Calculations on orthorhombic TiTe [Pnma] with hybrid DFT (HSE06) yield a volume of the conventional unit cell (Z = 4) of 169.2 Å³.

With r2SCAN+rVV10, we obtain for rhombohedral KLiPa₂S₆ [R3] a volume of the conventional unit cell (hexagonal axes) of 765.3 Å³, a number of formula units Z of 3 and a volume per atom of 25.51 Å³.

With r2SCAN+D3(BJ), we obtain for trigonal IrNi₃Se₈ [P3̄m1] a unit-cell volume (Z = 1) of 221.9 Å³ and a volume per atom of 18.49 Å³.

Calculations on orthorhombic K₂BeS₂ [Ibam] with DFT (r2SCAN) yield a unit cell volume (20 atoms) of 470.4 Å³ and a volume per atom of 23.52 Å³.

Calculations on tetragonal CaMoTeO₆ [P4̄2₁m] with DFT (r2SCAN) yield a unit cell volume of 259.9 Å³ and a number of atoms in the cell of 18.

With r2SCAN+rVV10, we obtain for hexagonal TiTe₂ [P6₃mc] a cell volume V (Z = 2) of 167.0 Å³ and a volume per atom of 27.83 Å³.

Calculations on tetragonal Al₄As₃PO₁₆ [I4̄] with MACE-MPA-0 (machine-learned potential) yield a conventional cell volume (48 atoms) of 826.6 Å³.

Calculations on monoclinic Al₄SeS₃Te₂ [Cm] with DFT-PBEsol yield a unit cell volume of 512.1 Å³ and a number of formula units Z of 2.

With PET-MAD-S 1.6 (machine-learned potential), we obtain for trigonal Hg₃Cd₃SeTe₅ [P3m1] a cell volume V of 412.8 Å³, a number of formula units Z of 1 and a volume per atom of 34.40 Å³.

Calculations on monoclinic Ru₂Ge₃ [C2/c] with DFT-PBEsol (remark: doubtful: it relaxed to a cell whose proportions differ from the given one's by over 8%) yield a unit cell volume (20 atoms) of 333.5 Å³.

Calculations on orthorhombic Fe₆SiB₂ [Immm] with DFT (r2SCAN) yield a conventional cell volume (36 atoms) of 359.3 Å³ and a volume per atom of 9.980 Å³.

Calculations on trigonal Ti₄CSb₂N [P3̄m1] with DFT (r2SCAN) yield a cell volume (8 atoms) of 117.7 Å³.

Calculations on orthorhombic Ba₃Mg₂Hf₃Sb₁₀ [Amm2] with DFT-PBE yield a unit cell volume of 1020 Å³ and a number of atoms in the cell of 36.

With DFT (r2SCAN), we obtain for HgIn4Sb4Te [R3m] a unit cell volume (hexagonal axes, Z = 3) of 1060 Å³.

With DFT (r2SCAN), we obtain for monoclinic Fr₆H₂Br₃Cl [Cm] a unit cell volume of 1085 Å³ and a number of formula units Z of 2.

With MACE-MPA-0 (machine-learned potential), we obtain for tetragonal MgCd₂Zn₂O₅ [I4̄m2] a unit-cell volume (20 atoms) of 281.1 Å³.